At the r2SCAN level, BaAu2In5 (C2/m) (remark: metallic, and in good metals electrons carry most of the heat) shows a bulk-to-shear modulus ratio of 2.67, a longitudinal wave velocity of 3.04 km s⁻¹, a S-wave velocity VS of 1.52 km s⁻¹, a mean acoustic wave velocity of 1.70 km s⁻¹, a T_Debye of 172 K and a minimum lattice thermal conductivity κ_min of 0.39 W m-1 K-1. At the r2SCAN level, double perovskite Mn2LaBaO6 shows an average manganese spin moment with its induced spin polarisation included of 3.49 μ_B. According to r2SCAN, the (100) face of orthorhombic CaTaO2N (calcium tantalum oxynitride) (Pmc21) (terminated by half a plane of CaO over O, from the bulk band edges) has a surface IP of 4.51 eV. At the r2SCAN+rVV10 level, melt-quenched amorphous Al–Mg–Hf–Y–O (16.9 at.% Al, 9.6 at.% Mg, 8.8 at.% Hf, 4.8 at.% Y and 59.8 at.% O) (remark: a learned potential made the glass) shows a mass density (ρ) of 5.210 g cm⁻³, a Young's modulus of 146.548 GPa, an average cation coordination number of 5.314, a mean nearest-neighbour bond distance of 2.014 Å and a per-atom formation energy of -3.377 eV/atom. According to r2SCAN+rVV10, melt-quenched amorphous GeSe (atomic ratio Ge:Se = 12:88) (remark: a learned potential made the glass) has a mean Born effective charge (BEC) on germanium atoms of 2.31 e and a mean Born effective charge (BEC) on selenium atoms of -0.32 e. According to r2SCAN, monoclinic Na2Ti6O13 (sodium hexatitanate) (C2/m) has an atomisation energy per atom of 6.35 eV/atom. According to HSE06, an aluminum atom occupying a zinc lattice site adjacent to a vacant sulfur site in zincblende zinc sulfide (F-43m) has an Eb (positive = bound) for p-type limit, EF = Ev of -1.57 eV, an Eb (positive = bound) for EF = Ev + Eg/2 of -0.28 eV, an Eb (positive = bound) for n-type limit, EF = Ec of 0.91 eV and an Eb (positive = bound) for neutral defects of 0.49 eV. According to r2SCAN, 193Ir Mössbauer spectroscopy of orthorhombic CuIrCa (Imma) has an Ir IS vs. Ir metal of 1.23 mm/s. According to r2SCAN, tetragonal AlZnIr2Co2V2 (P-4m2) has a reflectance at 450 nm of 58 %, a reflectance at 550 nm of 61 %, a reflectance at 633 nm of 54 % and a reflectance at 650 nm of 54 %. According to r2SCAN, TiCrRhZn (F-43m) has a colour parameter L* of 77, a CIELAB a* of 3, a CIELAB b* (+ yellow, − blue) of 2 and a chroma C* of 4. At the r2SCAN level, monoclinic HfPtSr2O6 (P21/c) (spin-restricted) shows a calculated density of 8.27 g cm⁻³ and a cohesive energy Ec of 5.97 eV/atom. According to r2SCAN+rVV10, NaCl-type scandium bismuthide has a bulk modulus of 66 GPa. According to r2SCAN+rVV10, monoclinic C6H8CdCl2N2 (P21/m) has a N 2p orbital occupancy per atom of 4.1, a centre of gravity of the occupied N 2p states with respect to the top of the valence band of -6.20 eV, a H 1s orbital occupancy per atom of 0.6, a centre of gravity of the occupied H 1s states with respect to the top of the valence band of -6.50 eV, a Cd 4d orbital occupancy per atom of 10 and a centre of gravity of the occupied Cd 4d states with respect to the top of the valence band of -7.46 eV. According to r2SCAN+rVV10, tetragonal BiPtSr (I41md) has a N(EF) with SOC of 0.36 per eV per atom. According to MACE-MPA-0 (machine-learned potential), Ti2Nb3CrN6 (P3m1) has a formation energy from the elements of -1.14 eV/atom. At the r2SCAN+rVV10 level, Tl2Ba2S3 (C2/m) shows an energy above the hull (EAH) of 75 meV/atom, a cohesive energy Ec of 4.13 eV/atom, a calculated density of 6.09 g cm⁻³ and an energy of formation including the spin-orbit interaction of -1.481 eV/atom.